{"compound": "W2N", "space_group": "No. 136", "method": "DFT (PBEsol)", "unit cell volume [Å³]": 73.87, "number of atoms in the cell": 6, "volume per atom [Å³]": 12.31}
{"compound": "GeSi5", "space_group": "P-3m1", "method": "DFT (PBEsol)", "volume of the unit cell [Å³]": 245.7, "number of atoms in the cell": 12}
{"compound": "SnTeS4", "space_group": "No. 31", "method": "rVV10", "volume of the conventional unit cell [Å³]": 294.8, "number of atoms in the cell": 12, "volume per atom [Å³]": 24.57}
{"compound": "Pr3Mg2Ga9", "space_group": "Immm", "method": "r2SCAN meta-GGA", "unit-cell volume (Z = 2) [Å³]": 573.2}
{"compound": "diamond cubic Si", "space_group": "No. 227", "method": "spline MEAM (force field)", "cell volume V [Å³]": 160.2, "number of atoms in the cell": 8, "volume per atom [Å³]": 20.03}
{"compound": "BaSrAg2Ga2", "space_group": "P-3m1", "method": "SCAN+rVV10", "unit cell volume [Å³]": 160.6, "number of atoms in the cell": 6}
{"compound": "TiNi4Al5", "space_group": "P4/mmm", "method": "PET-OMat-S (machine-learned potential)", "conventional cell volume (Z = 1) [Å³]": 128.3}
{"compound": "Nb2Ir2GaBi", "space_group": "No. 122", "method": "r2SCAN+rVV10", "unit cell volume [Å³]": 465.2, "number of atoms in the cell": 24}
{"compound": "Cd2SSe", "space_group": "No. 115", "method": "AM05", "unit cell volume [Å³]": 105.4, "number of formula units Z": 1}
{"compound": "NaSrZrBiO6", "space_group": "No. 216", "method": "AM05", "conventional cell volume [Å³]": 565.4, "number of atoms in the cell": 40}
{"compound": "Si4CGe3", "space_group": "No. 8", "method": "HISS", "unit-cell volume (Z = 2) [Å³]": 287.0}
{"compound": "MoCl3", "space_group": "R-3c", "method": "r2SCAN meta-GGA", "unit-cell volume (hexagonal axes) [Å³]": 541.7, "number of formula units Z": 6, "volume per atom [Å³]": 22.57}
{"compound": "Sr2TiCoO6", "space_group": "No. 123", "method": "DFT (PBEsol)", "cell volume V [Å³]": 111.1, "number of atoms in the cell": 10}
{"compound": "B34O9S28", "space_group": "No. 143", "method": "r2SCAN+rVV10", "unit cell volume (71 atoms) [Å³]": 940.0}
{"compound": "LiCmCl4", "space_group": "No. 88", "method": "r2SCAN meta-GGA", "cell volume V (24 atoms) [Å³]": 565.9, "volume per atom [Å³]": 23.58}
{"compound": "CdI2-type VTe2", "method": "DFT-LDA", "volume of the conventional unit cell [Å³]": 68.53, "number of atoms in the cell": 3, "volume per atom [Å³]": 22.84}